Calculated properties

When monoclinic C9H10BrNO (space group No. 9) is calculated with r²SCAN+rVV10, the distance to the next valence band is 0.00 eV.
When tetragonal Sn2ZnBeAs4 (space group No. 82) (at 300 K) is calculated with r2SCAN, the lattice thermal conductivity within one 100 nm grain (a) is 7.4 W/(m K), the lattice thermal conductivity within one 100 nm grain (b) is 7.4 W/(m K) and the lattice thermal conductivity within one 100 nm grain (c) is 6.0 W/(m K).
When NiSb2(101) (Pnnm)/FeGa3(001) (P42/mnm) is calculated with r²SCAN+rVV10 (remark: this method failed a lab check: work of separation), the work of separation is 2.08 J/m².
We ran r2SCAN on orthorhombic MgSrO2 (space group No. 62) (at 300 K) and found that its cubic forces at classical thermal displacements percent of harmonic is 16, its four phonon percent of heat carrying phonons scattering is 5 and its tunnelling percent of conductivity is 6.
We ran r2SCAN on monoclinic PdCuKF6 (space group No. 3) and found that its magnetic moment is 0.0 μB per atom.
We ran r²SCAN+U shifted to the HSE06 gap on MnFe3(PO4)4 (space group Pmn21) and found that its refractive index at long wavelengths is 1.85, its electronic permittivity is 3.42, its refractive index at 589 nm is 1.90, its birefringence at long wavelengths is 0.059, its birefringence at 589 nm is 0.064 and its Abbe number is 19.
We ran r²SCAN+rVV10 with HSE06 band edges on the Ni(Sc) defect in rhombohedral InScSe2 (space group No. 160) (remark: further charges may be stable) and found that its transition level above valence band (-1/-3) is 0.29 eV and its transition level below conduction band (-1/-3) is 0.11 eV.
When the PtTe–PbI2 monolayer interface is calculated with r²SCAN+rVV10 with HSE06 band edges (remark: this method failed a lab check: a barrier's change between two contacts, against spectra), the hole barrier is 2.023 eV.
When rhombohedral HgZn6Se3Te4 (space group No. 160) (on the lattice of Cd6HgSe3Te4) is calculated with HISS, the calculated band gap is 0.6 eV.
When monoclinic Al7Ga4Sr3 (space group No. 12) is calculated with r2SCAN, the elastic constant (C44) is 49.2 GPa, the elastic constant (C55) is 37.3 GPa, the elastic constant (C66) is 42.3 GPa, the elastic constant (C15) is 2.1 GPa, the elastic constant (C25) is 1.3 GPa and the elastic constant (C35) is -2.1 GPa.
When orthorhombic In3Sr (space group No. 63) is calculated with r2SCAN, the volume is 29 Å³ per atom.
We ran AM05 on orthorhombic SnZrS2Se2 (space group No. 44) (remark: doubtful: it includes the strain energy of another functional's geometry) and found that its formation energy is -0.8 eV per atom.